We ran r2SCAN on TaAl4 (I4/m) and found that its unit cell volume is 159.8 Å³, its number of atoms in the cell is 10 and its volume per atom is 15.98 Å³. When KO3Ru (Pm-3m, no. 221) is calculated with r2SCAN, the cell volume V is 58.45 Å³ and the number of formula units Z is 1. We ran r2SCAN on Bi2Sr3 (R-3, no. 148) and found that its unit cell volume (hexagonal axes, 45 atoms) is 1821 Å³ and its volume per atom is 40.46 Å³. When CaZr20Nb6N27 (R-3m) is calculated with r2SCAN, the unit cell volume (hexagonal axes, 162 atoms) is 1912 Å³ and the volume per atom is 11.80 Å³. When AsGaGeSe (P3m1, no. 156) is calculated with PET-OMAD-S+D3(BJ) (machine-learned potential), the unit-cell volume (4 atoms) is 89.79 Å³. When Pb2V2O7 (P21/c) is calculated with r2SCAN+rVV10, the unit-cell volume (Z = 4) is 642.0 Å³ and the volume per atom is 14.59 Å³. We ran HSE06+D3 on wurtzite BeS and found that its volume of the conventional unit cell is 55.32 Å³, its number of formula units Z is 2 and its volume per atom is 13.83 Å³. When BeHfTe (P4/nmm, no. 129) is calculated with r2SCAN, the conventional cell volume is 132.7 Å³ and the number of atoms in the cell is 6. When BiS5SbSn2 (R3m, no. 160) is calculated with rVV10, the volume of the conventional unit cell (hexagonal axes) is 718.5 Å³ and the number of formula units Z is 3. We ran r2SCAN+D4+SOC on La2S2Te (Immm, no. 71) and found that its unit-cell volume (Z = 2) is 358.5 Å³. We ran PET-OMat-S (machine-learned potential) on SrBiSe3 (C2/m) and found that its cell volume V (Z = 4) is 698.0 Å³. When Ca4S5Sr (R-3m, no. 166) is calculated with SevenNet-l3i5 (machine-learned potential), the unit cell volume (hexagonal axes) is 727.2 Å³ and the number of formula units Z is 3. We ran PBE on K2NiF4-type Rb2ZnF4 (I4/mmm) and found that its unit-cell volume is 248.4 Å³ and its number of atoms in the cell is 14. When Sc4P3S (Pm-3m) is calculated with LDA, the unit cell volume is 138.7 Å³ and the number of formula units Z is 1. We ran rev-vdW-DF2 on SeTeTi (P3m1, no. 156) and found that its unit cell volume (3 atoms) is 72.45 Å³ and its volume per atom is 24.15 Å³. When SiGeS4 (P2221) is calculated with r2SCAN, the volume of the unit cell is 278.1 Å³, the number of formula units Z is 2 and the volume per atom is 23.18 Å³.